First-principles data

At the DD-r2SCANH with spin-orbit coupling level, YSAG (Y$_3$Sc$_2$Al$_3$O$_{12}$) shows a DD-r2SCANH minimum direct gap minus fundamental gap of 0.00 eV.